Calculated properties

Within r²SCAN+SOC, Sc4RuIr in I422, no. 97 (4 GPa) is found to have a DOS within ~0.2 eV of EF of 0.882 states/eV per atom. Within mBEEF, a neutral Ca monovacancy (V_Ca) (site 2 of 2) in Ca4MgS5 in Immm, no. 71 (30-atom supercell, elemental reference states) (remark: doubtful: it includes the strain energy of another functional's geometry) is found to have an E_form of 8.10 eV. 68SiO2–32MgO glass (mol%) was studied in DFT-r2SCAN (remark: a learned potential made the glass), where its formation energy E_f equals -2.908 eV atom⁻¹. Within DFT-r2SCAN, Ni8N in Fm-3m, no. 225 is found to have a color coordinate L* of 82, a b* value of 2 and a C* of 2. Within rMS-RPBEl, Sc3SnN2 in P63/mmc, no. 194 is found to have a calculated bandgap of 0.00 eV. SnTe5 in C2/m, no. 12 was studied in r²SCAN+rVV10, where its Sn 5s orbital occupancy per atom equals 1.4, its tin 5s band centre (filled states only, Fermi level at zero) equals -7.53 eV, its Sn 5p orbital occupancy per atom equals 2.3, its Te 5s orbital occupancy per atom equals 1.9, its tellurium 5s band centre (filled states only, Fermi level at zero) equals -10.94 eV and its Te 5p orbital occupancy per atom equals 4.1. La3CoAg in C2/m, no. 12 was studied in DFT-r2SCAN, where its zz component of the Co electric-field-gradient tensor in its principal axis system equals -4.40 ×10²¹ V/m², its asymmetry parameter η of the Co EFG tensor equals 0.93, its Co quadrupolar coupling constant CQ (absolute value) equals 44.7 MHz, its highest Co NQR frequency equals 8.68 MHz, its zz component of the Ag electric-field-gradient tensor in its principal axis system equals -7.48 ×10²¹ V/m² and its asymmetry parameter η of the Ag EFG tensor equals 0.08. TlBeMnTe3 in Cmcm, no. 63 was studied in r²SCAN+rVV10, where its D(EF) with spin-orbit interaction equals 0.40 per eV per atom.